According to GGA-PBEsol, monoclinic Ga₂InAs₃ (Cm, monoclinic) has a unit cell volume (24 atoms) of 587.2 Å³ and a volume per atom of 24.46 Å³.
At the r²SCAN level, Sr5Mg (P4/mmm) shows a conventional cell volume (6 atoms) of 301.1 Å³.
According to vdW-DF3-opt2, rhombohedral Hg₂Cd₃STe₄ (R3m, rhombohedral) has a unit cell volume (hexagonal axes) of 1005 Å³, a number of formula units Z of 3 and a volume per atom of 33.50 Å³.
According to LDA, trigonal Ge₂Sn₄Se₅Te (P3m1, trigonal) has a volume of the conventional unit cell of 300.3 Å³ and a number of formula units Z of 1.
At the BEEF-vdW level, orthorhombic TiZr₃O₈ (Cmmm, orthorhombic) shows a unit cell volume of 301.3 Å³ and a number of formula units Z of 2.
According to r²SCAN+U, BiFe2AsO6 (Cmc21) has a volume of the conventional unit cell of 538.0 Å³, a number of formula units Z of 4 and a volume per atom of 13.45 Å³.
At the r²SCAN level, AlN shows a cell volume of 41.60 Å³, a number of atoms in the cell of 4 and a volume per atom of 10.40 Å³.
At the r²SCAN level, orthorhombic GeSiO₄ (Cmmm, orthorhombic) shows a unit-cell volume of 102.5 Å³ and a number of atoms in the cell of 12.
At the BEEF-vdW level, orthorhombic BiAu (Cmcm, orthorhombic) shows a unit-cell volume (8 atoms) of 224.4 Å³.
At the PBE0 level, trigonal TiMgTeO₆ (P312, trigonal) shows a volume of the conventional unit cell of 100.5 Å³ and a number of atoms in the cell of 9.
At the GGA-PBEsol level, tetragonal Al₃Mn₄Ge (P4/mmm, tetragonal) shows a unit cell volume of 98.16 Å³, a number of atoms in the cell of 8 and a volume per atom of 12.27 Å³.
At the HSE06+D3(BJ) level, trigonal LuHBrI (P-3m1, trigonal) shows a conventional cell volume (Z = 2) of 177.5 Å³ and a volume per atom of 22.19 Å³.
According to rev-vdW-DF2, PbGeS2 (Pmc21) has a unit cell volume of 186.8 Å³, a number of atoms in the cell of 8 and a volume per atom of 23.35 Å³.
At the r²SCAN level, orthorhombic CoMoW (Imm2, orthorhombic) shows a unit cell volume of 84.42 Å³ and a number of atoms in the cell of 6.
According to r²SCAN, tetragonal RuFe₂Tc₃Ge₂ (P-4m2, tetragonal) has a unit-cell volume of 106.9 Å³ and a number of formula units Z of 1.
According to r²SCAN+D4, orthorhombic LaAsTe (Pnma, orthorhombic) has a cell volume V of 342.8 Å³ and a number of atoms in the cell of 12.
According to r²SCAN, tetragonal W₅NbTa₄ (P4/mmm, tetragonal) has a volume of the conventional unit cell of 167.8 Å³, a number of formula units Z of 1 and a volume per atom of 16.78 Å³.
According to GGA-PBE, orthorhombic CdRb₂I₃Cl (Immm, orthorhombic) has a unit cell volume of 613.9 Å³, a number of formula units Z of 2 and a volume per atom of 43.85 Å³.
According to GGA-PBEsol, tetragonal SnZnCu₂S₄ (I-4, tetragonal) has a unit cell volume of 311.0 Å³, a number of formula units Z of 2 and a volume per atom of 19.44 Å³.
According to MACE-MPA-0 (machine-learned potential), tetragonal Pd₄Pt (I4/m, tetragonal) has a volume of the unit cell (10 atoms) of 154.5 Å³.
According to r²SCAN, orthorhombic TaSrK₂O₄F (Cmcm, orthorhombic) has a unit cell volume (Z = 4) of 689.4 Å³.
According to optB88-vdW, rhombohedral ZnHg₂Cd₂Se₅ (R3m, rhombohedral) has a cell volume (hexagonal axes, 30 atoms) of 876.4 Å³.
According to r²SCAN+D4, monoclinic HgBiO₂I (C2/c, monoclinic) has a unit-cell volume of 461.4 Å³ and a number of formula units Z of 4.
According to PET-OMat-S+D3(BJ) (machine-learned potential), rhombohedral ZnYNS (R-3m, rhombohedral) has a volume of the unit cell (hexagonal axes) of 409.1 Å³ and a number of atoms in the cell of 24.
According to HSE, tetragonal Hf₂Ba₃S₇ (I4/mmm, tetragonal) has a conventional cell volume of 627.8 Å³, a number of formula units Z of 2 and a volume per atom of 26.16 Å³.
According to PET-MAD-S 1.6 (machine-learned potential), HfSi3C2Ge2 (P3m1) has a cell volume V of 118.1 Å³ and a number of atoms in the cell of 8.
At the PET-OMAD-S (machine-learned potential) level, TiIr3O8 (C2/m) shows a unit cell volume of 253.0 Å³ and a number of formula units Z of 2.
According to LDA, CdPbP2 (I-42d) has a cell volume V of 407.9 Å³ and a number of atoms in the cell of 16.
At the MACE-MPA-0 (machine-learned potential) level, AgInTe2O8 (C2/m) shows a unit cell volume of 415.7 Å³ and a number of atoms in the cell of 24.
At the PET-OMAD-S (machine-learned potential) level, trigonal Ga₂NSb (P3m1, trigonal) shows a unit cell volume of 214.0 Å³ and a number of atoms in the cell of 12.
According to MACE-MPA-0+D3(BJ) (machine-learned potential), C5H3Cl2HgI2N (C2/c) has a volume of the unit cell of 2280 Å³ and a number of atoms in the cell of 112.
According to r²SCAN, hexagonal perovskite Ta₄Ba₅O₁₅ has a volume of the unit cell of 345.1 Å³ and a number of formula units Z of 1.